Calculated properties

We ran r2SCAN+rVV10 on NiTiTe2 in #53 and found that its interband ε2 (0.5 eV) is 18, its interband ε2 (0.75 eV) is 21, its interband ε2 (1 eV) is 12, its interband ε2 (1.25 eV) is 14, its interband ε2 (1.5 eV) is 14 and its interband ε2 (2 eV) is 15.